Calculated properties

## Ce₂FeCo₃ (R3̄m, no. 166), without spin polarization
PBE results
crystal density: 9.60 g cm⁻³
E_coh: 4.95 eV/atom
density of states at the Fermi energy: 2.36 per eV per atom

## Cs₂PdBr₄ (C2/m, no. 12)
r²SCAN results
crystal density: 3.96 g cm⁻³
energy relative to competing phases: 28 meV/atom
E_coh: 2.91 eV/atom

## ScNbBe₂C₂ (P6̄m2, no. 187)
r²SCAN results
volume: 9.7 Å3/atom

## K₂NaTiF₆ (Fm3̄m, no. 225)
r²SCAN results
formation energy per atom: -3.35 eV/atom

## Sn₇Ge (P4̄3m, no. 215)
PET-OMAD-S (machine-learned potential) results
volume: 33.2 Å3/atom

## HfGeTe₄ (Pmn2₁, no. 31)
derived from a calculation of effective masses (r2SCAN on HSE06+D3's structure, without spin-orbit coupling) results
average in-plane hole effective mass (r2SCAN): 0.51 m₀

## WGeSi (P4/nmm, no. 129)
r²SCAN results
wavenumber of the lowest-lying optical phonon at the Brillouin zone centre (negative if imaginary): 127.1 1/cm

## Ba₂Pt₉B₆ (P6/mmm, no. 191)
r²SCAN results
crystal density: 12.99 g cm⁻³
E_coh: 5.93 eV/atom
density of states at the Fermi energy: 0.22 per eV per atom

## Ag₂HgAl₂Se₅ (Cm, no. 8)
HSE06 results
theoretical minimum vertical gap between the valence and conduction bands: 0.99 eV

## MgPt (P2₁3, no. 198)
PBE results
crystal density: 11.04 g cm⁻³
energy relative to competing phases: 148 meV/atom
E_coh: 4.22 eV/atom
density of states at the Fermi energy: 0.42 per eV per atom

## LaAl₂Ge₂ (P3̄m1, no. 164)
r²SCAN results
crystal density: 4.99 g cm⁻³
energy relative to competing phases: -34 meV/atom
E_coh: 4.32 eV/atom
density of states at the Fermi energy: 0.35 per eV per atom

## NaPb₃ (Pm3̄m, no. 221)
LDA results
theoretical E_g: 0.00 eV
experimental value: band gap = 0 eV (cubic, a metal, no gap)

## CdZnSe₂ (P4̄m2, no. 115), at 6 gigapascals
PET-OMat-S (machine-learned potential) results
average κ_L at room temperature: 4.644 W/mK
κ_L (⊥ c, 300 K): 4.838 W/mK
κ_L,c(300 K): 4.255 W/mK
isotopically pure lattice thermal conductivity κ_pure at room temperature, averaged over x, y and z: 4.725 W/mK

## KLiBr₂ (R3̄m, no. 166)
HSE06 results
theoretical E_g: 5.67 eV

## HfZrO₄ (Pc, no. 7), biaxially strained by -0.5% in the (010) plane
r²SCAN results
static dielectric constant κ: 18.7
experimental value: Hf0.5Zr0.5O2 (alloy): static permittivity = 61 (10 nm film, 1 kHz, zero bias, oxygen-deficient (0.1 s ozone dose), mixed orthorhombic/tetragonal, small-signal capacitance)

## β-Ga2O3 (C2/m), (100) surface, 6.0 Å film
LDA results
surface ionization energy: 7.38 eV